Computed values

- Fe3Al2Si (P-3m1): r2SCAN+SOC (remark: other calculations of this phase find no net moment) total spin moment 1.07 μB/formula unit
- ZrPtBe (P-62m): r2SCAN meta-GGA magnetic moment per formula unit 0.00 μB
- LiGdTe2 (R-3m): r2SCAN meta-GGA (remark: the magnetic order is undecided) net moment per formula unit 7.0 μB
- Sr6La2Al5Ta3O24 (R-3m): HSE06 hybrid DFT total magnetic moment 0.00 μB per formula unit